With PBEsol, we obtain for SrMg2Te3 (space group No. 164) a formation energy of -1.10 eV/atom. With r2SCAN+rVV10, we obtain for C14H13AgF6N5P (space group No. 2) a formation energy of -0.48 eV/atom. With r2SCAN+rVV10, we obtain for SrMg2Bi2 (space group No. 139) a formation energy of -0.66 eV/atom. With r2SCAN+rVV10, we obtain for CsPuSeS (space group No. 160) a formation energy of -1.87 eV/atom. Calculations on AgNi2Sn (space group No. 123) with r²SCAN yield a formation energy of 0.05 eV/atom. With r²SCAN, we obtain for CaAg6F12 (space group No. 1) a formation energy of -1.72 eV/atom. With HSE06, we obtain for Na2SiO3 (space group Cmc21) a formation energy of -2.43 eV/atom. Experiment gives it a formation enthalpy of -1554.9 kJ/mol (298 K). Calculations on YCoMnF7 (space group Pnma) with r2SCAN+U yield a formation energy of -3.32 eV/atom. Calculations on WV2C (space group Cmcm) with MS-B86bl (remark: doubtful: it includes the strain energy of another functional's geometry) yield a formation energy of -0.26 eV/atom. With r2SCAN+rVV10, we obtain for CePI (space group No. 12) a formation energy of -1.46 eV/atom. Calculations on Rh7Li (space group No. 225) with HSE06 yield a formation energy of -0.10 eV/atom. Calculations on YSc3O6 (space group No. 11) with r²SCAN yield a formation energy of -3.82 eV/atom. With HSE06, we obtain for V8Ir (space group No. 139) a formation energy of -0.30 eV/atom. Calculations on Ag2HgGeTe2S2 (space group C2) with r²SCAN yield a formation energy of -0.18 eV/atom. With r²SCAN, we obtain for Ga2IrO6 (space group No. 136) a formation energy of -1.44 eV/atom. With r2SCAN+SOC, we obtain for InGa4As2Sb3 (space group No. 44) (remark: doubtful: it includes the strain energy of another functional's geometry) a formation energy of -0.29 eV/atom.